First-principles data

Eu₃Ge₂As₄ [P2₁/c] by r2SCAN+rVV10 => number of electrons in occupied 5d states per Eu atom 1.5, number of electrons in occupied 4f states per Eu atom 6.8, barycentre of the filled part of the Eu 4f band referenced to the Fermi energy -0.29 eV, number of electrons in occupied 4s states per Ge atom 1.3, barycentre of the filled part of the Ge 4s band referenced to the Fermi energy -9.67 eV, number of electrons in occupied 4p states per Ge atom 2.4